At the r2SCAN level, CaWON2 in P1 shows an elastic constant C24 of 42.5 GPa, an elastic constant C25 of -9.4 GPa, an elastic constant C26 of -14.3 GPa, an elastic constant C34 of 20.6 GPa, an elastic constant C35 of -26.2 GPa and an elastic constant C36 of -6.0 GPa. According to r2SCAN, GaNbO4 in C2/m has an elastic constant C44 of 56.0 GPa, an elastic constant C55 of 57.8 GPa, an elastic constant C66 of 58.1 GPa, an elastic constant C15 of -2.9 GPa, an elastic constant C25 of -9.1 GPa and an elastic constant C35 of 3.4 GPa. According to r2SCAN, Ba7Pd4Pt in Cm has an elastic constant C11 of 41.3 GPa, an elastic constant C12 of 21.3 GPa, an elastic constant C13 of 17.7 GPa, an elastic constant C22 of 43.8 GPa, an elastic constant C23 of 14.6 GPa and an elastic constant C33 of 41.5 GPa. At the r²SCAN+rVV10 level, In5Ga2Bi4 in P-1 shows an elastic constant C44 of 6.0 GPa, an elastic constant C55 of 6.3 GPa, an elastic constant C66 of 9.0 GPa, an elastic constant C14 of 0.2 GPa, an elastic constant C15 of -0.8 GPa and an elastic constant C16 of 0.2 GPa. At the r2SCAN level, CaNi4Sn12 in Im-3 shows an elastic constant C11 of 135 GPa, an elastic constant C12 of 46.8 GPa and an elastic constant C44 of 12.8 GPa. At the r2SCAN level, Zr3Se in I-4 shows an elastic constant C16 of -0.4 GPa. According to r2SCAN, La2GaSn2 in C2/m has an elastic constant C46 of 3.2 GPa. At the r2SCAN level, SrNi2P2 in I4/mmm shows an elastic constant C11 of 189 GPa, an elastic constant C12 of 27.5 GPa, an elastic constant C13 of 59.7 GPa, an elastic constant C33 of 88.7 GPa, an elastic constant C44 of 46.4 GPa and an elastic constant C66 of 34.7 GPa.